orthorhombic Hf₃Ni₂Si₃ in Cmcm, #63 by DFT-r2SCAN → interband ε2 at 3 eV 14, interband ε2 at 5 eV 9.8
orthorhombic Zr₃TaN₂ in Cmcm, #63 by DFT-r2SCAN → unscreened intraband plasma energy 4.15 eV, lowest principal unscreened plasma frequency 3.31 eV, lowest-energy plasmon 17.86 eV, αs (opaque sample) 47 %, luminous transmittance T_lum for a 10 nm thin film 27 %, width of the hyperbolic frequency range 0.00 eV
chromium monoboride (010)/barium iodide (100) interface by r2SCAN+rVV10 → minimum interfacial distance 2.65 angstrom, interface dipole potential step ΔV -0.41 eV
orthorhombic BaS₆ in Pbca, #61, V_S⁰ center, 8c site (0.17, 0.2, 0.96), under S-rich conditions by r2SCAN+rVV10 → unrelaxed defect formation energy 0.57 eV, total magnetic moment change ΔM 0.0 μB